Within PBEsol, B2 AlIr [Pm-3m] is found to have a cell volume of 26.71 Å³, a number of formula units Z of 1 and a volume per atom of 13.35 Å³. In3P2As [P3m1, No. 156] was studied in SevenNet-l3i5 (machine-learned potential), where its cell volume (Z = 1) equals 164.7 Å³ and its volume per atom equals 27.45 Å³.